First-principles data

crystal	symmetry	case	method	computed band gap [eV]
BaBi2HfO6	R3	-	HSE06 hybrid DFT	4.1
ordered Hf0.5Ti0.5Te2	C2/m	-	r²SCAN+D3(BJ)	0.0
Na3Pu4O12	P-1	-	HSE06 hybrid DFT	2.2
Ba2V2O5	P4/mmm	-	WC	0.0
Cd2HgZnS4	Pm	Pm order with 62% unlike pairs	WC	0.9
CsGaGeO4	P63	-	HSE06 hybrid DFT	5.2
Al2NP	R3m	-3% biaxial strain in the (0001) plane	N12	0.0
CsScTe2	P63/mmc	on the lattice of RbScTe2	GW (G0W0@HSE06)	2.0
SiTeS	P21/c	-	DD-RSH-CAM with spin-orbit coupling	3.3
Sr2NbN3	C2/c	-	r2SCAN meta-GGA	2.7
AgAu4I4Br	I212121	-	HSEsol	2.5
Ti3VB4	Cm	+1.5% uniaxial strain along [100], other dimensions held	r2SCAN meta-GGA	0.0